Simulation summary

r2SCAN meta-GGA gives InRu$_2$Si (P4/mmm) an interband ε2 (0.5 eV) of 30, an interband ε2 (0.75 eV) of 12, an interband ε2 (1 eV) of 8.7, an interband ε2 (1.25 eV) of 7.5, an interband ε2 (1.5 eV) of 9.1 and an interband ε2 (2 eV) of 14.
MACE-MPA-0+D3(BJ) (machine-learned potential) predicts that Au$_2$Cs$_3$Br (Immm) has a volume of 46 Å³ per atom.